First-principles data

crystal & space group & theory & remark & magnetic moment per formula unit [μB] \\
\hline
Fe2PdMnCo5 & Cm & HSE06 & another spin order may be lower & 19.62 \\
Li₁₄MnCuO₉ & P3 & r²SCAN & doubtful: the run may have ended in a false, metastable or unconverged electronic or spin state; another spin order may be lower & 5.04 \\
Ni7Be5 & P-3m1 & r²SCAN & - & 0.00 \\
SrZn₃O₄ & Cm & r²SCAN & - & 0.00 \\
Ti₄CN & R3̄m & r²SCAN & - & 0.00 \\
FePt₂Ag & P4/mmm & N12 & other calculations of this phase find no net moment & 3.39 \\
BaCaI₃ & Cmc2₁ & r2SCAN+rVV10 & - & 0.00 \\
KNdO2 & R-3m & r²SCAN & other calculations of this phase find no net moment & 3.0 \\